DFT results

Crystal & Symmetry & Case & observed & Method & Remark & Bulk modulus [GPa] \\
\hline
ZrCoIrAl & F-43m & - & - & r2SCAN & - & 188 \\
TbNiGa2 & Cmcm & - & - & r2SCAN & - & 101 \\
Ti4AsTe5 & C2/m & - & - & r2SCAN & - & 53 \\
Fe$_{7}$Ni$_{3}$ & P4/mmm & - & - & r2SCAN & - & 183 \\
KScTe2 & R-3m & on the lattice of RbScTe2 & - & PBEsol & - & 26 \\
NaMnSb & P4/nmm & - & - & r2SCAN & - & 32 \\
Ca$_{2}$LaZn$_{3}$ & P4/mmm & - & - & r2SCAN & - & 39 \\
LiSr$_{3}$Cd & Cmcm & - & - & r²SCAN+rVV10 & - & 18 \\
Ta3NbRu2 & Cmmm & - & - & r2SCAN & - & 245 \\
Ti$_{4}$HfSiN$_{2}$ & P$\bar{6}$m2 & - & - & PET-OMat-S (machine-learned potential) & - & 151 \\
Mg$_{3}$PtGa$_{3}$Ge$_{2}$ & P$\bar{6}$2m & - & - & r2SCAN & - & 84 \\
Ta$_{2}$MnRu & Fm$\bar{3}$m & - & - & r2SCAN & - & 263 \\
kagome metal CsTi$_{3}$Bi$_{5}$ & - & - & - & PBEsol, Reuss's bound at 300 K, on the crystal relaxed again in that & - & 14 \\
In$_{2}$Ga$_{2}$P$_{3}$Sb & Cmm2 & - & - & LDA & - & 71 \\
Sr$_{2}$GaVO$_{6}$ & Fm$\bar{3}$m & - & - & r2SCAN & - & 185 \\
Sc3CuAl2 & P4/mmm & - & - & SevenNet-0 (machine-learned potential) & - & 60 \\
RbGaSe$_{2}$ & C2/c & - & - & r²SCAN+rVV10 & - & 29 \\
CsAlTe$_{2}$ & C2 & - & - & r2SCAN & doubtful & 6 \\
SiO2 & P21 & - & SiO2 (amorphous): bulk modulus 36 GPa (293 K, vitreous silica aged at 1000 C) & PBEsol & - & 18 \\
CoTeBr & Pmmn & - & - & rVV10 & - & 36 \\
CuGeIrS4 & Imma & - & - & r2SCAN & - & 108 \\
cadmium oxide & P4$_{2}$/mnm & - & CdO (monteponite, Fm-3m): bulk modulus 148 GPa (isothermal) & r2SCAN & - & 91 \\
PbSn$_{3}$TeSe$_{3}$ & Amm2 & - & - & PBEsol & - & 46 \\
SrZn3O4 & Pm-3m & - & - & rigid-ion Morse (force field) & - & 116 \\
Sr$_{2}$Ag$_{2}$ZrS$_{5}$ & C2/m & - & - & r2SCAN & - & 67 \\
Mn$_{6}$AlGe & Pm$\bar{3}$ & - & - & r2SCAN & - & 74 \\
Sc$_{2}$ZrN$_{3}$ & Immm & - & - & PBEsol & - & 233 \\
SrSn2Bi2As2 & R-3m & - & - & r2SCAN & - & 34 \\
chromium(III) sulfate & R$\bar{3}$ & - & - & r²SCAN+U & - & 64 \\
Pt$_{5}$AlI$_{2}$ & I4/mmm & - & - & r²SCAN+D4 & - & 51 \\
jadarite NaLiHSiB$_{3}$O$_{8}$ & - & - & - & r²SCAN, Reuss's bound at 300 K & - & 52 \\
Y$_{4}$PdPt$_{3}$ & Pm & - & - & r2SCAN & - & 105 \\